At the r2SCAN+U level, a randomly substituted solid solution of LaV0.75Cr0.25O3 (Pnma) shows a mean sizes of spin moments in atomic spheres (Cr) of 2.39 μB and a mean sizes of spin moments in atomic spheres (V) of 1.49 μB.
According to DFT-r2SCAN, a randomly substituted solid solution of Gd2Si0.75Ge0.25O5 (P21/c) has a mean sizes of spin moments in atomic spheres (Gd) of 6.86 μB.
According to r2SCAN+U, a randomly substituted solid solution of Ba5V2.5Cr2.5O14 (P-3m1) (remark: The cell didn't keep the structure that is given, since the atoms of one kind of site moved 0.15 Å together, so its values are those of a distorted form) has a mean sizes of spin moments in atomic spheres (Cr) of 1.96 μB and a mean sizes of spin moments in atomic spheres (V) of 0.89 μB.
According to DFT-r2SCAN, a randomly substituted solid solution of (Ga0.625Co0.375)2O3 (C2/m) has a mean sizes of spin moments in atomic spheres (Co) of 1.52 μB and a mean sizes of spin moments in atomic spheres (O) of 0.08 μB.
According to r2SCAN+U, a random alloy of Zn0.25Fe0.75Cr2O4 (Fd-3m) has a mean sizes of spin moments in atomic spheres (Fe) of 3.32 μB and a mean sizes of spin moments in atomic spheres (Cr) of 2.46 μB.
At the r2SCAN+U level, a random alloy of Sr0.875Ca0.125V3O7 (Pnma) shows a mean sizes of spin moments in atomic spheres (V) of 0.70 μB.